Computed values

r2SCAN+U predicts that monoclinic Am$_3$Mn$_4$O$_{12}$Y (Pm) has an average volume per atom of 12 Å³ per atom.

r2SCAN+rVV10 gives orthorhombic Ge$_3$Li$_2$Mg (Cmcm) an average volume per atom of 18 Å³ per atom.

optB88-vdW predicts that monoclinic H$_2$K$_2$SSe (Pm) has an average volume per atom of 24 Å³ per atom.

r2SCAN predicts that CoPd2Te2 (C2) has an average volume per atom of 21 Å³ per atom.

r2SCAN gives Am(BH4)2 (Fdd2) an average volume per atom of 10 Å³ per atom.

PBEsol gives orthorhombic C$_5$TaTc$_4$WZr$_4$ (Pma2) an average volume per atom of 13 Å³ per atom.

PBEsol gives tetragonal BC$_2$Y$_2$ (I4/mmm) an average volume per atom of 14 Å³ per atom.

SOGGA gives WCoCuAl (P4mm) an average volume per atom of 12 Å³ per atom.